Computed values

crystal & symmetry & theory & result \\
\hline
ZnPt5 & P4/mmm, #123 & r2SCAN meta-GGA & cell volume V 89.53 Å³; number of atoms in the cell 6; volume per atom 14.92 Å³ \\
cubic perovskite SrFeO3 & Pm-3m & GGA-PBE & cell volume V (Z = 1) 56.65 Å³ \\
Pt2La2Si3Ge & Amm2, #38 & GGA-PBEsol & cell volume V 312.3 Å³; number of formula units Z 2 \\
Ni2Hf4SbP & Pm, #6 & r2SCAN meta-GGA & cell volume V (8 atoms) 141.0 Å³ \\
SnPbZn2K4 & Amm2, #38 & PET-OMAD-S (machine-learned potential) & cell volume V 559.9 Å³; number of atoms in the cell 16; volume per atom 34.99 Å³ \\
Sn5Ge2Si3 & Imm2, #44 & MACE-MPA-0 (machine-learned potential) & cell volume V (20 atoms) 557.8 Å³; volume per atom 27.89 Å³ \\
AlNbRu2 & Fm-3m, #225 & r2SCAN+rVV10 & cell volume V (Z = 4) 231.5 Å³ \\
Zr2RuRh & Amm2 & GGA-PBEsol & cell volume V 278.3 Å³; number of atoms in the cell 16; volume per atom 17.39 Å³ \\
Ti4Si3Ge & P2/m, #10 & GGA-PBEsol & cell volume V 116.4 Å³; number of formula units Z 1 \\
Zr2Hf3C2N3 & I4mm, #107 & r2SCAN meta-GGA & cell volume V (Z = 2) 242.9 Å³ \\
Sc5SiTe5 & C2/m, #12 & r2SCAN+rVV10 & cell volume V 575.3 Å³; number of atoms in the cell 22 \\
calcium magnesium oxide & P4/mmm, #123 & GGA-PBE & cell volume V 48.44 Å³; number of atoms in the cell 4 \\
Na2LaScSeS3 & Pm & WC & cell volume V (8 atoms) 186.1 Å³; volume per atom 23.26 Å³ \\
Ga2CrMn & Fm-3m, #225 & DFT-LDA & cell volume V (Z = 4) 198.9 Å³ \\
lutetia & Ia-3, #206 & HSE06 hybrid DFT & cell volume V (80 atoms) 1122 Å³ \\
TiTaSi & I4/mmm, #139 & r2SCAN meta-GGA & cell volume V (12 atoms) 186.6 Å³ \\